First-principles data

| Compound | Space group | Method | Result |
|---|---|---|---|
| Ti4TaW3C4 | Cm | DFT (r2SCAN) | unit cell volume (Z = 2) 307.5 Å³ |
| GaInO₃ | R32 | DFT (r2SCAN) | unit cell volume (hexagonal axes) 336.5 Å³; number of atoms in the cell 30 |
| Li2SiO3 | Cmc21 | DFT-PBEsol | unit cell volume 235.6 Å³; number of formula units Z 4; volume per atom 9.816 Å³ |
| Ti₄CuAl₅ | P4/mmm | EAM (force field) | unit cell volume 168.6 Å³; number of formula units Z 1 |
| simple cubic Se | - | DFT (r2SCAN) | unit cell volume (1 atom) 22.26 Å³ |
| Ni₃SnIn₂ | P-6m2 | DFT (r2SCAN) | unit cell volume 102.0 Å³; number of formula units Z 1 |
| Rb2BaPtO4 | I-4m2 | MACE-MPA-0 (machine-learned potential) | unit cell volume 316.6 Å³; number of formula units Z 2; volume per atom 19.79 Å³ |
| PbSrHfSnO₆ | P4/mmm | vdW-DF-C09 | unit cell volume (20 atoms) 277.5 Å³ |
| CuPdO₂ | Pmmm | DFT (r2SCAN) | unit cell volume 46.68 Å³; number of formula units Z 1; volume per atom 11.67 Å³ |
| AuPClF₃ | P2₁/m | r2SCAN+rVV10 | unit cell volume (12 atoms) 215.2 Å³ |
| La₂NiVO₆ | P4/mmm | PET-OMat-S (machine-learned potential) | unit cell volume (Z = 1) 120.6 Å³ |
| Pd₅PtGe₃ | Amm2 | DFT-PBEsol | unit cell volume 267.2 Å³; number of formula units Z 2 |
| corundum-type Mg₄Ta₂O₉ | P-3c1 | DFT (r2SCAN) | unit cell volume (Z = 2) 323.1 Å³ |
| SO₂ | Fm-3m | vdW-DF2 | unit cell volume 136.1 Å³; number of formula units Z 4; volume per atom 11.34 Å³ |
| rutile TaO₂ | - | PET-MAD-S 1.6 (machine-learned potential) | unit cell volume (6 atoms) 70.01 Å³ |
| Sn₃Pb₃S₂Te₄ | Pm | PET-OMat-S (machine-learned potential) | unit cell volume (12 atoms) 382.8 Å³ |
| Hf₂FePtSb₂ | I-42d | hybrid DFT (HSE06) | unit cell volume (24 atoms) 471.7 Å³ |
| Al₈As₇P | P3m1 | GFN1-xTB (tight binding) | unit cell volume 345.6 Å³; number of formula units Z 1; volume per atom 21.60 Å³ |
| MgIn2HfO6 | P-3m1 | PET-MAD-S 1.6 (machine-learned potential) | unit cell volume 126.8 Å³; number of atoms in the cell 10 |
| MoHCl₂ | Cmcm | r2SCAN+U+rVV10 | unit cell volume 335.0 Å³; number of formula units Z 4 |
| TiO₂ | Pbcn | DFT (r2SCAN) | unit cell volume (24 atoms) 247.2 Å³ |
| La₂Pd₄CuSi₃ | P-4m2 | DFT (r2SCAN) | unit cell volume (Z = 1) 183.6 Å³ |
| SrCaTi₂O₆ | Imm2 | rigid-ion Morse (force field) | unit cell volume 234.1 Å³; number of formula units Z 2 |
| Ca₄Rh | I4₁/amd | DFT (r2SCAN) | unit cell volume (20 atoms) 680.2 Å³ |